Calculations on Ir2NbGa (space group No. 139) with r2SCAN yield an ε″ (interband, 3 eV) of 28 and an ε″ (interband, 5 eV) of 13.

Calculations on VS2 (space group No. 166) with r2SCAN+rVV10 yield an ε″ (interband, 3 eV) of 5.5 and an ε″ (interband, 5 eV) of 10.

Calculations on orthorhombic WP with r2SCAN yield an ε″ (interband, 0.5 eV) of 39, an ε″ (interband, 0.75 eV) of 35, an ε″ (interband, 1 eV) of 36, an ε″ (interband, 1.25 eV) of 31, an ε″ (interband, 1.5 eV) of 26 and an ε″ (interband, 2 eV) of 26.

Calculations on BaLaIn2Sn2 (space group P-3m1) with r2SCAN yield an ε″ (interband, 0.5 eV) of 3.8, an ε″ (interband, 0.75 eV) of 3.8, an ε″ (interband, 1 eV) of 12, an ε″ (interband, 1.25 eV) of 15, an ε″ (interband, 1.5 eV) of 17 and an ε″ (interband, 2 eV) of 18.